Calculated properties

At the PBEsol level, Al₂Ga₃N₂As₃ [No. 160] (lattice fixed to that of Ga₃Al₂N₂P₃) shows a lowest zone-center optical phonon frequency (negative if imaginary) of 33.43 1/cm.

At the r²SCAN level, Ni₃Ta₅Ba [No. 166] (remark: the magnetic order is undecided) shows a total magnetic moment per atom of 0.08 μB/atom.